- CdF2·2H2O (C2/m): r2SCAN+D4 unit cell volume (18 atoms) 174.8 Å³, volume per atom 9.710 Å³
- DyO$_4$N (No. 54): r2SCANh unit cell volume 279.1 Å³, number of formula units Z 4
- TiHf$_2$GeO$_8$ (No. 82): DFT-r2SCAN unit cell volume (Z = 2) 251.3 Å³
- AgCu2AsTe4 (I-42m): HSE03 unit cell volume (16 atoms) 452.7 Å³
- CrRu2Pb (R-3m): DFT-HSE06 unit cell volume (hexagonal axes) 185.0 Å³, number of formula units Z 3
- TaTiO$_4$ (No. 31): SevenNet-l3i5 (machine-learned potential) unit cell volume (Z = 2) 138.6 Å³
- PdYP (No. 194): AM05 unit cell volume 109.3 Å³, number of atoms in the cell 6, volume per atom 18.22 Å³
- Ge$_5$Te$_6$ (No. 166): r2SCAN+rVV10 unit cell volume (hexagonal axes, 33 atoms) 893.3 Å³